DFT results

Q: What does r2SCAN+rVV10 give for a film of NaMgF3(010) on ZnO(11-20)?
A: The ideal work of separation is 1.53 J m-2, the minimum distance across the interface d_min is 2.00 Å and the interface dipole potential is -0.905 eV.

Task: estimate the DFT-r2SCAN result for LaRhPdSb2 in P4/nmm.
Answer: λ at the reflectance dip 620 nm and reflectivity at the dip 39 %